Computed values

Ag₆W₃O₈(TeO₃)₄ (C2/c) was studied in r2SCAN, where its r2SCAN gap without the coupling equals 2.80 eV.

Within r2SCAN, Sr2SnGeSe4 (P2/m) is found to have a r2SCAN gap without the coupling of 1.26 eV.

CsW₃Br₃Cl₄ (P3̄1c) was studied in r2SCAN, where its r2SCAN gap without the coupling equals 3.35 eV.

Na₂ZrTeSe₂ (C2/m) was studied in r2SCAN, where its r2SCAN gap without the coupling equals 1.25 eV.

Sb₃AsTe₆ (P2₁/m) was studied in r2SCAN, where its r2SCAN gap without the coupling equals 0.18 eV.

Within r2SCAN, CN (Pnnm) is found to have a r2SCAN gap without the coupling of 4.13 eV.

Within r2SCAN, Tl₂SbOF₅ (I4mm) is found to have a r2SCAN gap without the coupling of 3.43 eV.

When MoTe2 (phase not stated) is measured, the band gap is 1.0 eV (bulk). Within r2SCAN, MoTe2 (P-6m2) is found to have a r2SCAN gap without the coupling of 0.96 eV.

K3La2ScS6 (C2/m) was studied in r2SCAN, where its r2SCAN gap without the coupling equals 2.68 eV.

KAgYCl5 (C2/c) was studied in r2SCAN, where its r2SCAN gap without the coupling equals 3.99 eV.

Within r2SCAN, SrSbO₂Cl (Cmcm) is found to have a r2SCAN gap without the coupling of 3.60 eV.

Within r2SCAN, C₁₄H₁₀Br₂Cu₂N₄ (P2₁/c) is found to have a r2SCAN gap without the coupling of 0.87 eV.

Ba3ZrTa4O15 (P4/mbm) was studied in r2SCAN, where its r2SCAN gap without the coupling equals 2.75 eV.

C₁₀H₆Cl₄GaNSe₂ (P1̄) was studied in r2SCAN, where its r2SCAN gap without the coupling equals 1.25 eV.

Within r2SCAN, Ba₃Y₂F₁₂ (P4/mbm) is found to have a r2SCAN gap without the coupling of 8.03 eV.

NpTaO6 (C2/m) was studied in r2SCAN, where its r2SCAN gap without the coupling equals 1.13 eV.

Hf₂ON₂ (C2/m) was studied in r2SCAN, where its r2SCAN gap without the coupling equals 2.15 eV.

FrCdAuS₂ (Cmme) was studied in r2SCAN, where its r2SCAN gap without the coupling equals 2.47 eV.

NaLiPdSe₂ (Cmc2₁) was studied in r2SCAN, where its r2SCAN gap without the coupling equals 0.88 eV.

C15H11N3O6 (P-1) was studied in r2SCAN, where its r2SCAN gap without the coupling equals 2.85 eV.

shirokshinite (K₀.₅Na₀.₅MgSi₂O₅F) was studied in r2SCAN, where its r2SCAN gap without the coupling equals 6.14 eV.

Within r2SCAN, KAsIF₃ (P1̄) is found to have a r2SCAN gap without the coupling of 3.89 eV.

Ba2H3Br (P-3m1) was studied in r2SCAN, where its r2SCAN gap without the coupling equals 2.65 eV.

Within r2SCAN, C₁₄H₂₂O₂ (P2₁) is found to have a r2SCAN gap without the coupling of 4.17 eV.